Computed values

crystal	space group	method	result
HfTi2VO8	Pmmm, orthorhombic	PBE	conventional cell volume (Z = 1) 132.7 Å³; volume per atom 11.06 Å³
Ag2BeSiTe4	I-42m	r2SCAN	unit cell volume (16 atoms) 451.8 Å³
CaAuC4	Pmma, orthorhombic	r2SCAN	conventional cell volume (12 atoms) 167.4 Å³
orthorhombic tin dichloride	-	r2SCAN	volume of the conventional unit cell (12 atoms) 334.6 Å³
SrZnGe	P-6m2	r2SCAN	volume of the conventional unit cell (Z = 1) 73.98 Å³
Al5P3BiSb	R3m	PET-OMat-S (machine-learned potential)	volume of the conventional unit cell (hexagonal axes, 30 atoms) 742.1 Å³
SiC	C2	r2SCAN	cell volume V (Z = 12) 256.6 Å³
HfTi2C3	P-3m1, trigonal	r2SCAN	unit cell volume (Z = 1) 65.64 Å³
Y2PtCd	Fm-3m, cubic	PET-OMAD-S (machine-learned potential)	conventional cell volume (16 atoms) 355.3 Å³
ScAu2	I4/mmm, tetragonal	optB86b-vdW	cell volume V (Z = 2) 109.2 Å³; volume per atom 18.21 Å³
Pb3SeTe2	Pmmn, orthorhombic	r2SCAN	cell volume V (12 atoms) 399.0 Å³; volume per atom 33.25 Å³
Cs2NaSbCl6 double perovskite	-	PET-OMat-S (machine-learned potential)	unit cell volume (40 atoms) 1315 Å³
Ca2Zn3Al	Cm, monoclinic	PBEsol	volume of the conventional unit cell 246.8 Å³; number of formula units Z 2; volume per atom 20.57 Å³
La3RuPb	Pnma, orthorhombic	r2SCAN	cell volume 618.4 Å³; number of formula units Z 4
Cu3Au-type Pt3Sn	-	optB88-vdW	unit cell volume 67.95 Å³; number of atoms in the cell 4
MgCd2SnO4	R3m	PET-OMat-S (machine-learned potential)	conventional cell volume (hexagonal axes) 395.1 Å³; number of formula units Z 3; volume per atom 16.46 Å³
YAlV2O8	I-4, tetragonal	r2SCAN	unit-cell volume 253.0 Å³; number of atoms in the cell 24; volume per atom 10.54 Å³
Ga2PSb	P3m1, trigonal	PET-OMAD-S (machine-learned potential)	unit cell volume 96.25 Å³; number of atoms in the cell 4; volume per atom 24.06 Å³
La2Rh6B	Fm-3m, cubic	r2SCAN	volume of the unit cell 582.5 Å³; number of formula units Z 4
Y6RuGa2	P-62m, hexagonal	r2SCAN	volume of the unit cell (Z = 1) 231.0 Å³
InGaScN3	P2_1, monoclinic	LDA	cell volume (12 atoms) 158.6 Å³
Co2Ga	Pnma, orthorhombic	r2SCAN	cell volume 143.2 Å³; number of formula units Z 4; volume per atom 11.93 Å³
AlSiCN	P3m1, trigonal	r2SCAN	conventional cell volume 42.56 Å³; number of atoms in the cell 4; volume per atom 10.64 Å³
Ni2Si	P-62m	r2SCAN	conventional cell volume (Z = 3) 96.48 Å³
Cd3Hg5S7Se	P3m1, trigonal	PET-OMat-S (machine-learned potential)	cell volume V 433.9 Å³; number of formula units Z 1
CsRbHgF6	P3m1	HSE06	unit cell volume 173.5 Å³; number of formula units Z 1
Hf4Se3S5	P3m1, trigonal	rVV10	unit cell volume 286.9 Å³; number of formula units Z 1; volume per atom 23.90 Å³
Ba2ReH7	Cm	r2SCAN	cell volume V 288.7 Å³; number of formula units Z 2
CrMn2Fe3Ge2	R3m, rhombohedral	PBE	cell volume (hexagonal axes) 566.4 Å³; number of atoms in the cell 48
AuFe	R-3m, rhombohedral	PBEsol	cell volume V (hexagonal axes, 6 atoms) 88.72 Å³
Ta2H3	R-3c	r2SCAN	unit cell volume (hexagonal axes) 258.0 Å³; number of atoms in the cell 30; volume per atom 8.600 Å³
MgBeGe2P4	I-4, tetragonal	PBEsol	cell volume (Z = 2) 312.6 Å³